DFT results

PBEsol run on SiN2 (Pa-3), -2.4% equibiaxial strain in (001) finished: lowest optical phonon frequency at Γ (imaginary shown as negative) = 400.1 cm^-1, average high-frequency dielectric constant = 5.475, directionally averaged long-wavelength refractive index = 2.340